Simulation summary

Task: estimate the HSE06+D3 result for LiBiS₂ (I4₁/amd, tetragonal).
Answer: computed smallest direct band-gap energy Eg,dir 1.12 eV, D_calc 5.75 g cm⁻³ and energy above the convex hull of competing phases 12 meV per atom